DFT results

With PET-OMat-S (machine-learned potential), we obtain for LaCuGe (space group P63/mmc, hexagonal) a unit cell volume of 132.2 Å³ and a number of formula units Z of 2. Calculations on Al3B3N4P2 (space group P3m1, trigonal) with rev-vdW-DF2 yield a conventional cell volume (Z = 1) of 127.5 Å³. With r2SCAN, we obtain for Mg5STe4 (space group R3m) a cell volume (hexagonal axes, 30 atoms) of 941.5 Å³ and a volume per atom of 31.38 Å³. With MACE-MPA-0 (machine-learned potential), we obtain for RhB (space group P63/mmc) a conventional cell volume of 40.99 Å³ and a number of formula units Z of 2. With PET-MAD-S 1.6 (machine-learned potential), we obtain for Zr5Ga6 (space group Cmmm, orthorhombic) a unit cell volume (Z = 2) of 415.6 Å³. With PBEsol+D3(BJ), we obtain for Cd2SeTe (space group P-4m2, tetragonal) a cell volume of 118.6 Å³ and a number of formula units Z of 1. Calculations on Ni2TiS4 (space group P2/m, monoclinic) with r2SCAN yield a unit-cell volume of 112.8 Å³, a number of atoms in the cell of 7 and a volume per atom of 16.12 Å³. With r2SCAN, we obtain for Sr5Ni2Se3 (space group Cmmm) a unit cell volume (Z = 2) of 601.0 Å³. Calculations on MgZnSi2P4 (space group Cm, monoclinic) with PBEsol yield a unit cell volume (16 atoms) of 316.8 Å³. Calculations on Cu2CdGeSe2S2 (space group Fmm2) with PBEsol yield a unit cell volume (32 atoms) of 672.7 Å³. Calculations on Sc3AlSi (space group Pm-3m, cubic) with LDA yield a volume of the unit cell of 116.2 Å³ and a number of formula units Z of 1. With PET-MAD-S 1.6+D3(BJ) (machine-learned potential), we obtain for Zr2Br3Cl5 (space group P1, triclinic) a conventional cell volume (10 atoms) of 293.8 Å³ and a volume per atom of 29.38 Å³. With HSE06, we obtain for scheelite-type SmAsO4 a cell volume V of 294.2 Å³ and a number of atoms in the cell of 24. With SevenNet-l3i5+D3(BJ) (machine-learned potential), we obtain for Cs2NiCl5 (space group I4mm, tetragonal) a cell volume of 523.7 Å³ and a number of atoms in the cell of 16. With rigid-ion Morse (force field), we obtain for Al4SiO8 (space group C2/m, monoclinic) a unit cell volume of 240.1 Å³, a number of formula units Z of 2 and a volume per atom of 9.235 Å³. With r²SCAN+rVV10, we obtain for Eu2PBr (space group R-3m, rhombohedral) a unit cell volume (hexagonal axes, 12 atoms) of 339.8 Å³ and a volume per atom of 28.32 Å³. Calculations on ScAlTa2O8 (space group P2) with MACE-MPA-0 (machine-learned potential) yield a conventional cell volume (12 atoms) of 134.2 Å³ and a volume per atom of 11.18 Å³. With vdW-DF-C09, we obtain for RhCuAl4 (space group Cmmm, orthorhombic) a volume of the conventional unit cell (Z = 2) of 200.2 Å³. Calculations on CdMgSSe (space group P3m1, trigonal) with PET-OMat-S (machine-learned potential) yield a volume of the unit cell (12 atoms) of 318.0 Å³ and a volume per atom of 26.50 Å³. Calculations on Ni3Zn (space group Pm-3m) with PBEsol yield a unit cell volume (Z = 1) of 43.71 Å³. Calculations on Hf4CuAg3Ge8 (space group I-42m, tetragonal) with r2SCAN yield a volume of the unit cell of 552.7 Å³ and a number of atoms in the cell of 32. With r2SCAN, we obtain for TlLaOSe (space group P21/m, monoclinic) a cell volume V of 213.2 Å³ and a number of formula units Z of 2. Calculations on Ta8W3Re5S2 (space group P4mm) with r²SCAN+rVV10 yield a cell volume of 294.7 Å³ and a number of formula units Z of 1. Calculations on ZnSc2SnN4 (space group I-4, tetragonal) with r²SCAN0+SOC yield a unit cell volume (Z = 2) of 220.9 Å³. With HSE06, we obtain for Cs2TeN2 (space group R-3m, rhombohedral) a unit-cell volume (hexagonal axes, 15 atoms) of 558.8 Å³ and a volume per atom of 37.25 Å³. With r²SCAN+rVV10, we obtain for CsAgBr2 (space group Cmcm, orthorhombic) a volume of the conventional unit cell (16 atoms) of 528.6 Å³ and a volume per atom of 33.04 Å³. Calculations on Ag2CuGaS4 (space group I-4) with r2SCAN yield a conventional cell volume of 329.8 Å³ and a number of atoms in the cell of 16. With EAM (force field), we obtain for L12 PdCu3 (space group Pm-3m) a unit cell volume (4 atoms) of 50.67 Å³ and a volume per atom of 12.67 Å³. With HSE06, we obtain for Al2GeTe (space group I-42d, tetragonal) a volume of the unit cell (16 atoms) of 428.4 Å³. With r2SCAN, we obtain for Zn5OF4 (space group I41/amd, tetragonal) a unit cell volume of 754.8 Å³ and a number of formula units Z of 4. With HSE06, we obtain for Al8CoPtNi2 (space group C2/m, monoclinic) a cell volume V (Z = 2) of 326.2 Å³. Calculations on Ti2WAl (space group Fm-3m, cubic) with r2SCAN yield a cell volume V (16 atoms) of 254.6 Å³.